DFT results

formula & symmetry & functional & result \\
\hline
As₂Hg & P3̄m1, no. 164 & r²SCAN+rVV10 & shear modulus μ 11.9 GPa; Young's modulus 31.2 GPa; Poisson's ratio 0.31; crystallographic density D_x 7.22 g/cm3; K 22.3 GPa; universal anisotropic index 11 \\
N₄O₃Y₃Zr₅ & R3m, no. 160 & r2SCAN & shear modulus μ 100 GPa; Young's modulus 254 GPa \\
In₂La & Imma, no. 74 & r2SCAN & shear modulus μ 32.7 GPa; Young's modulus 82.4 GPa; Poisson's ratio 0.26; crystallographic density D_x 7.17 g/cm3; K 57.0 GPa; universal anisotropic index 0.28 \\
GaIr₂Ti₃ & P4/mmm, no. 123 & r2SCAN & shear modulus μ 86.6 GPa; Young's modulus 222 GPa; Poisson's ratio 0.28; crystallographic density D_x 10.8 g/cm3; K 169 GPa; universal anisotropic index 0.30 \\
C4H8Br2CuN2O4 & C2/c & r²SCAN+rVV10 & shear modulus μ 10.8 GPa; Young's modulus 27.8 GPa; Poisson's ratio 0.29; crystallographic density D_x 2.66 g/cm3; K 21.8 GPa; universal anisotropic index 0.92 \\
Ga₂MgZn₃ & Immm, no. 71 & r²SCAN+rVV10 & shear modulus μ 24 GPa; Young's modulus 64 GPa \\
AlCo₂Rh₃S₈ & P4₃32, no. 212 & r²SCAN+rVV10 & shear modulus μ 52 GPa; Young's modulus 134 GPa \\
In₄Rh₅Sn & P4/mmm, no. 123 & r2SCAN & shear modulus μ 56.9 GPa; Young's modulus 153 GPa; Poisson's ratio 0.35; crystallographic density D_x 11 g/cm3; K 169 GPa; universal anisotropic index 0.78 \\
GaMg₃Pd & Pmmn, no. 59 & r2SCAN & shear modulus μ 29.2 GPa; Young's modulus 76.4 GPa; Poisson's ratio 0.31; crystallographic density D_x 4.42 g/cm3; K 65.1 GPa; universal anisotropic index 0.60 \\
Ru₃Ti₄V & Pmmm, no. 47 & r2SCAN & shear modulus μ 101 GPa; Young's modulus 258 GPa; Poisson's ratio 0.28; crystallographic density D_x 7.70 g/cm3; K 196 GPa; universal anisotropic index 0.20 \\
Zr10GeSb6 & P-31m & r2SCAN & shear modulus μ 63.5 GPa; Young's modulus 162 GPa; Poisson's ratio 0.28; crystallographic density D_x 7.68 g/cm3; K 120 GPa; universal anisotropic index 0.38 \\
Ca₂InRh₃ & R3̄m, no. 166 & r2SCAN & shear modulus μ 43.8 GPa; Young's modulus 116 GPa; Poisson's ratio 0.32; crystallographic density D_x 7.29 g/cm3; K 110 GPa; universal anisotropic index 0.50 \\